Computed values

r2SCAN meta-GGA gives YRu2Si2 [I4/mmm] a ħω_max of 50 meV.
r2SCAN meta-GGA predicts that the 193Ir Mössbauer spectrum of Rh7Ir2 [P-31m] has an isomer shift (IS) at the Ir site relative to Ir metal of 0.62 mm/s.
Experiment gives BaS (Fm-3m) a formation enthalpy of -460 kJ/mol (298 K). PBE0 gives NaCl-type barium sulfide an E_form of -2.35 eV per atom.
r2SCAN meta-GGA predicts that tetragonal CuHg2GaS4 [I-4, no. 82] (evaluated at temperature T = 300 K) has a median heat-carrier MFP of 30 nm, a median speed of heat-carrying phonons of 1.6 km s⁻¹ and a median lifetime of the phonons responsible for heat conduction of 15 ps.
r²SCAN+rVV10 gives monoclinic Sc4As2S3 [Cm, no. 8] a net spin moment of 0.00 Bohr magnetons per atom.
r2SCAN meta-GGA gives tetragonal Sc3ZrCu4 [P4/mmm, no. 123] a mean-field ordering temperature of 252 K, a paramagnetic Curie temperature θ_p of 252 K and a width of the magnon spectrum of 323 meV.
WC gives cubic FeCo3Sn4 [Im-3m, no. 229] an electronic density of states near the Fermi level (within about 0.4 eV) of 0.599 states/eV per atom, a DOS spin polarization near E_F of -17.81 %, a largest single-site spin moment (m_max) of 1.426 μB, a MAE per atom (> 0 for easy axis) of 0.000 meV/atom, a magnetocrystalline anisotropy constant K (K > 0 for an easy axis) of 0.000 MJ/m³ and an element-resolved orbital moment for the most magnetic element of 0.057 μB.
r2SCAN meta-GGA predicts that 1T-palladium ditelluride has a TCR at room temperature of 0.34 % per K, a specific electrical resistance at 77 K of 4.8 uOhm cm, a resistivity of a 8 nm nanowire along the most favorable of the three axes at room temperature of 40 uOhm cm, a current-weighted average electron MFP ⟨ℓ⟩ at room temperature of 6.9 nm, a Drude momentum relaxation time at room temperature of 7.3 fs and a κ_el at room temperature from the Wiedemann–Franz relation of 31 W/mK.
HSE06 hybrid DFT predicts that CaMgPb2P4 [I-42m] has a calculated energy gap of 0.38 eV.
r²SCAN+rVV10 predicts that cubic Rb2PbMgCl6 [Fm-3m, no. 225] has a VBM-referenced center of mass of the occupied Cl 3p partial DOS of -1.74 eV.
In experiments on Ga2S3 (Cc), the density is 3.77 g/cm³ (monoclinic, wurtzite superstructure) and the cohesive energy is 3.92 eV per atom (heats of formation). r²SCAN+rVV10 predicts that α′-gallium(III) sulfide [Cc, no. 9] has a D_calc of 3.65 g cm⁻³, an energy relative to the most stable decomposition products of -35 meV/atom and an atomisation energy per atom of 3.86 eV per atom.
r2SCAN meta-GGA gives orthorhombic NbAl [Cmmm, no. 65] a C_abs/V of a small sphere in water (400–700 nm) of 15 μm²/μm³ and a C_abs/V of a small sphere in water (700–1350 nm) of 5.5 μm²/μm³.